formula & space group & method & result \\
\hline
carbon dioxide (CO₂) & #152 & r2SCAN & unit cell volume 64.06 Å³; number of atoms in the cell 9 \\
CaLaSe2 & P4/mmm & HSE12 & unit-cell volume (Z = 1) 109.0 Å³; volume per atom 27.26 Å³ \\
K₃Na₃Sc₂In₄O₁₂ & #12 & HSEsol & volume of the conventional unit cell 615.8 Å³; number of formula units Z 2 \\
TaMo₂ & #63 & OFR2 & volume of the conventional unit cell 193.5 Å³; number of formula units Z 4 \\
SrZnCl₄ & #88 & optB88-vdW & unit cell volume (Z = 4) 613.8 Å³; volume per atom 25.58 Å³ \\
Bi4O5Se & P2/c & r²SCAN+rVV10 & unit cell volume 351.2 Å³; number of atoms in the cell 20 \\
TbSc₄ & #69 & PET-OMat-S (machine-learned potential) & conventional cell volume 520.1 Å³; number of atoms in the cell 20 \\
yttrium fluorosulfide (YSF) & #62 & r²SCAN+D3(BJ) & unit cell volume 242.6 Å³; number of formula units Z 4 \\
K2MgGeTe4 & I-42m & PBEsol & unit cell volume (16 atoms) 510.1 Å³ \\
In4PAs2Sb & R3m & MACE-MPA-0 (machine-learned potential) & unit cell volume (hexagonal axes) 730.3 Å³; number of formula units Z 3 \\
SrNbPO₂ & #123 & MS-PBEl & unit-cell volume 84.33 Å³; number of atoms in the cell 5 \\
Hf₂Co₆B & #225 & PET-OMat-S (machine-learned potential) & volume of the unit cell 424.7 Å³; number of atoms in the cell 36 \\
Ni₂RhAl & #123 & PET-OMat-S (machine-learned potential) & conventional cell volume (4 atoms) 49.00 Å³ \\
Ge₃C & #187 & PBE & volume of the unit cell 144.2 Å³; number of formula units Z 2; volume per atom 18.03 Å³ \\
CoRuAl₆ & #160 & PBEsol & cell volume V (hexagonal axes, 24 atoms) 351.3 Å³; volume per atom 14.64 Å³ \\
TaPd₉Ga₂ & #139 & PBEsol & cell volume V 699.3 Å³; number of atoms in the cell 48 \\
W₂Nb₃C₅ & #187 & PBEsol & conventional cell volume (Z = 1) 108.8 Å³ \\
Ba3In2O3S3 & Imm2 & MACE-MPA-0 (machine-learned potential) & cell volume V 532.6 Å³; number of atoms in the cell 22 \\
CsRbK₂H₄ & #139 & r²SCAN+rVV10 & unit cell volume (16 atoms) 415.4 Å³; volume per atom 25.96 Å³ \\
CdZn₃O₄ & #38 & WC & unit-cell volume 214.4 Å³; number of atoms in the cell 16; volume per atom 13.40 Å³ \\
Al₅AsSb₄ & #8 & LDA & unit cell volume (20 atoms) 541.5 Å³; volume per atom 27.08 Å³ \\
RuCuAl3 & I4mm & r2SCAN & volume of the conventional unit cell (10 atoms) 135.2 Å³; volume per atom 13.52 Å³ \\
YRh₂B₂ & #70 & r2SCAN & volume of the unit cell (Z = 8) 570.0 Å³ \\
TlHgF3 & Pnma & r2SCAN & conventional cell volume 358.2 Å³; number of formula units Z 4; volume per atom 17.91 Å³ \\